Within r2SCAN+U and HSE06, MgV5O12 in P1 is found to have a max. polar LO freq. of 1041 cm-1.
Within r²SCAN, lutetium scandium oxide in P63cm (temp. 600 K) is found to have an a-axis lattice thermal conductivity of a single 100 nm grain of 3.7 W/mK, a κL ∥ b (within one 100 nm grain) of 3.7 W/mK and a lattice thermal conductivity along the c axis within a single 100 nm grain of 2.8 W/mK.
Yb5Pt2 in C2/c was studied in r²SCAN, where its average volume per atom equals 26.7 Å³/atom.
Within r²SCAN, BaCdPuO5 in C2/c is found to have an effective mass of electrons at an angle of 5° to [101] of 6.2 m₀, a me* along b of 11 m₀ and an effective mass of electrons at an angle of 10° to [10−1] of 24 m₀.